Computed values

[HSE] monoclinic GaTe [C2/m]: cell volume V (24 atoms) = 804.5 Å³, volume per atom = 33.52 Å³
[GGA-PBE] NiAs-type ScTe [P63/mmc]: cell volume V (4 atoms) = 103.0 Å³